First-principles data

| formula | symmetry | case | lab value | theory | computed Eg [eV] |
|---|---|---|---|---|---|
| LaScRuGe2 | I-4m2 | - | - | DFT-HSE06 | 0.00 |
| triclinic MoRh₄Pt₄ | P1 | - | - | DFT-r2SCAN | 0.00 |
| tetragonal Ti₂Ga₃ | P4/m | (110) slab, 8.8 Å film | - | r²SCAN+SOC | 0.00 |
| monoclinic Au₃InSn | P2₁/m | - | - | DFT-HSE06 | 0.00 |
| Cu2HgSiS4 | Pmn21 | - | - | DFT-r2SCAN | 0.73 |
| cubic SrTiO₃ | Pm-3m | - | band gap = 3.2 eV (bulk) | an optimally tuned hybrid with spin-orbit coupling | 3.62 |
| monoclinic Ag₂HgGeTeSe₃ | Cm | - | - | r²SCANh | 0.41 |
| tetragonal KTl₈SbTe₆ | I4/m | - | - | r²SCAN+rVV10 | 0.64 |
| Cs2KCuF6 | Fm-3m | - | - | DFT-HSE06 | 4.32 |
| rhombohedral Y₂H₄Se | R-3m | - | - | DFT-HSE06 | 1.92 |
| triclinic C₃₀H₂₂F₁₀N₂O₄ | P-1 | - | - | DFT-HSE06 | 3.55 |
| orthorhombic Ba₂Ga₂Se₅ | Pbca | - | - | DFT-HSE06 | 2.71 |